At the SevenNet-0 (machine-learned potential) level, monoclinic Al₇N₂P₃As₂ [Cm] shows a unit cell volume of 497.5 Å³ and a number of atoms in the cell of 28.